Calculated properties

Crystal  Symmetry  System  Theory  Result
cubic YScNiRh  F4̄3m, No. 216  -  r²SCAN  Im ε_inter at ħω = 3 eV 10; Im ε_inter at ħω = 5 eV 7.9
tetragonal YTa₃V₂Fe₁₂  I4̄m2, No. 119  u: 6.6, double counting: fixed, bands: pbesol, kelvin: 600  PBEsol+DMFT at 600 K with U = 6.6 eV and a fixed double counting, paramagnetic  paramagnetic DMFT band gap 0.0 eV; effective mass enhancement from dynamical mean-field theory 2.30; Sommerfeld coefficient γ per formula unit from DMFT 179.9 mJ/(mol K²); max. long-lived local moment m_z (DMFT, PM phase) 1.17 Bohr magnetons; largest equal-time local moment ⟨m_z²⟩^(1/2) from dynamical mean-field theory (DMFT) 2.27 Bohr magnetons
monoclinic Ba(IO₃)₂·H₂O  C2/c, No. 15  -  r²SCAN shifted to the HSE06 gap  static refractive index n(0) 1.84; ε_∞ 3.40; refractive index at 589 nm 1.88; long-wavelength Δn 0.121; birefringence at a wavelength of 589 nm 0.133; Abbe value 32
Pd2SnSi  P21/m  -  r²SCAN  bulk elastic modulus 121 GPa